When tetragonal BiIn12Mg3 in P4/mmm is calculated with r2SCAN meta-GGA, the N_5s(EF) of In in states/(eV·In atom) is 0.12, the N_5p(EF) of In in states/(eV·In atom) is 0.31, the N_6s(EF) of Bi in states/(eV·Bi atom) is 0.042 and the N_6p(EF) of Bi in states/(eV·Bi atom) is 0.62.

We ran r2SCAN meta-GGA on tetragonal GeHfZn in P4/nmm and found that its N_5d(EF) of Hf in states/(eV·Hf atom) is 0.78, its N_3d(EF) of Zn in states/(eV·Zn atom) is 0.018, its N_4s(EF) of Ge in states/(eV·Ge atom) is 0.062 and its N_4p(EF) of Ge in states/(eV·Ge atom) is 0.13.

When Pr5Ga3 in I4/mcm is calculated with r2SCAN meta-GGA, the N_5d(EF) of Pr in states/(eV·Pr atom) is 0.83, the N_4s(EF) of Ga in states/(eV·Ga atom) is 0.020 and the N_4p(EF) of Ga in states/(eV·Ga atom) is 0.46.

We ran r2SCAN meta-GGA on tetragonal Ge2MgRhSr in I-4m2 and found that its N_4d(EF) of Sr in states/(eV·Sr atom) is 0.54, its N_4d(EF) of Rh in states/(eV·Rh atom) is 1.17, its N_4s(EF) of Ge in states/(eV·Ge atom) is 0.048 and its N_4p(EF) of Ge in states/(eV·Ge atom) is 0.61.

When trigonal AgAl2 in P-3m1 is calculated with r2SCAN meta-GGA, the N_4d(EF) of Ag in states/(eV·Ag atom) is 0.043 and the N_3p(EF) of Al in states/(eV·Al atom) is 0.19.

We ran r2SCAN meta-GGA on monoclinic Ta6TiW2 in C2/m and found that its N_3d(EF) of Ti in states/(eV·Ti atom) is 1.04, its N_5d(EF) of Ta in states/(eV·Ta atom) is 0.85 and its N_5d(EF) of W in states/(eV·W atom) is 0.62.

When Y5Rh5Ga in Cmcm is calculated with r2SCAN meta-GGA, the N_4d(EF) of Y in states/(eV·Y atom) is 0.52, the N_4d(EF) of Rh in states/(eV·Rh atom) is 0.31, the N_4s(EF) of Ga in states/(eV·Ga atom) is 0.048 and the N_4p(EF) of Ga in states/(eV·Ga atom) is 0.35.

When hexagonal GaPd2Sc in P63/mmc is calculated with r2SCAN meta-GGA, the N_3d(EF) of Sc in states/(eV·Sc atom) is 0.87, the N_4d(EF) of Pd in states/(eV·Pd atom) is 0.18, the N_4s(EF) of Ga in states/(eV·Ga atom) is 0.042 and the N_4p(EF) of Ga in states/(eV·Ga atom) is 0.89.